First-principles data

formula, space group, functional, remark, result
SnTh2, "P63/mmc, #194", DFT (PBE), -, unit-cell volume 180.8 Å³; number of formula units Z 2
PtSnS4, "P2/m, #10", rVV10, -, unit cell volume 127.8 Å³; number of atoms in the cell 6
Zr3SrBa2O9, "P3m1, #156", OFR2, doubtful, cell volume V (Z = 1) 217.5 Å³; volume per atom 14.50 Å³
ScAsTe, "Pnma, #62", hybrid DFT (HSE06), -, volume of the unit cell (12 atoms) 266.2 Å³
RhIrFe4Si2, "P-4m2, #115", PET-OMat-S (machine-learned potential), -, volume of the conventional unit cell (8 atoms) 98.40 Å³
Cu4AuEr, "F-43m, #216", SevenNet-0 (machine-learned potential), -, cell volume 356.5 Å³; number of atoms in the cell 24
Cd2PCl, I-42d, r²SCAN+rVV10, -, conventional cell volume 436.6 Å³; number of atoms in the cell 16; volume per atom 27.29 Å³
CdAuRhY, "Pmmm, #47", DFT (r2SCAN), -, volume of the unit cell 77.25 Å³; number of atoms in the cell 4
HfTi2C2N, "I4mm, #107", PET-OMat-S (machine-learned potential), -, unit-cell volume (12 atoms) 130.5 Å³
Cu3NO4, "P-3m1, #164", rev-vdW-DF2, -, volume of the conventional unit cell 163.0 Å³; number of atoms in the cell 16
quartz-type germanium dioxide, -, DFT (PBE), -, unit cell volume 129.3 Å³; number of atoms in the cell 9; volume per atom 14.37 Å³
Cs3OCl, P63/mmc, DFT (LDA), -, unit-cell volume (Z = 2) 316.2 Å³
iron(II) sulfide, "R-3m, #166", DFT (LDA), -, unit cell volume (hexagonal axes) 76.66 Å³; number of atoms in the cell 6
indium sulfide iodide, "P21/c, #14", r²SCAN+rVV10, -, unit cell volume 383.4 Å³; number of formula units Z 4
WTaCN, "P3m1, #156", PET-OMAD-S (machine-learned potential), -, cell volume 51.02 Å³; number of formula units Z 1
CoFe3, "I4/mmm, #139", DFT (r2SCAN), -, unit cell volume (Z = 4) 183.2 Å³
Ta14CsSi14N35, "P-3, #147", DFT (r2SCAN), -, cell volume V (Z = 1) 833.9 Å³; volume per atom 13.03 Å³
Mo2GeSi3, P4/mmm, DFT (LDA), -, unit cell volume 161.4 Å³; number of formula units Z 2
Nb2MoPd, P4/mmm, hybrid DFT (HSE06), -, unit cell volume 65.94 Å³; number of formula units Z 1
Ir2Ru2La2AsP3, "C2, #5", r²SCAN+SOC, -, unit cell volume 367.4 Å³; number of atoms in the cell 20
oldhamite (calcium sulfide), -, optB88-vdW, -, cell volume V (Z = 4) 182.5 Å³; volume per atom 22.81 Å³
Al4GaN2Sb3, "I-4m2, #119", DFT (r2SCAN), -, volume of the conventional unit cell (Z = 2) 389.0 Å³; volume per atom 19.45 Å³
ZnC4H4SeS3, "P1, #1", MACE-MPA-0 (machine-learned potential), -, volume of the conventional unit cell (Z = 1) 232.3 Å³
InGa3P3Bi, "R3m, #160", r²SCAN+SOC, -, "unit-cell volume (hexagonal axes, Z = 3) 584.2 Å³"